formula & symmetry & functional & K_0 [GPa] \\
\hline
Zr4TaC5 (zirconium tantalum carbide) & No. 87 & GGA-PBEsol & 258 \\
kyanite-type Al2GeO5 & P-1 & r²SCAN & 176 \\
Sc-Pt-In compound Sc3Pt4In & No. 166 & r²SCAN & 146 \\
ordered Nb2MoSi0.5Ge1.5 & No. 38 & r²SCAN & 201 \\